Computed values

We ran HSE06 on cubic GeTe (Fm-3m, cubic) and found that its calculated min. direct gap is 0.49 eV.
When NbSe (P-6m2, hexagonal) is calculated with r2SCAN, the ΔH<sub>f</sub> is -0.68 eV per atom.
We ran r²SCAN+rVV10 on C<sub>20</sub>H<sub>12</sub>Br<sub>2</sub>N<sub>2</sub> (P-1, triclinic) and found that its average Bader charge of C is 0.09 e, its average Bader charge of H is 0.07 e, its average Bader charge of N is -1.27 e and its average Bader charge of Br is -0.09 e.
We ran PBEsol on Ti<sub>6</sub>Nb<sub>4</sub>CoPd (I4/mmm, tetragonal) and found that its cell parameter a is 4.421 Å, its unit-cell edge length c is 19.43 Å, its ρ<sub>calc</sub> is 7.208 g/cm3, its mean nearest-neighbour distance is 2.718 Å, its distance from palladium to the closest atom in its first coordination shell is 2.671 Å and its maximum distance from Pd to its first-shell neighbors is 2.671 Å.
When C24H28N2 (P-1) is calculated with r²SCAN+rVV10, the ΔH<sub>f</sub> is -0.05 eV per atom.
When Ca2Mg5Si8O22(OH)2 (C2/m) is calculated with B3LYP, the ΔH<sub>f</sub> is -3.00 eV per atom. Measurements on it find a formation enthalpy of -12303 kJ/mol (tremolite, 298.15 K).
We ran r²SCAN+U, at the ground state's structure on CaGdTh(PO<sub>4</sub>)<sub>3</sub> (P1, triclinic) and found that its estimated energy of the trivalent cerium 5d state below the bottom of the conduction band is 0.04 eV.
We ran r2SCAN on FeAl<sub>2</sub> (Pnma, orthorhombic) and found that its total magnetic moment per atom is 0.00 Bohr magnetons per atom.